Simulation summary

1. KGd3O2NI3 (C2/m): HSEsol calculated band gap 3.48 eV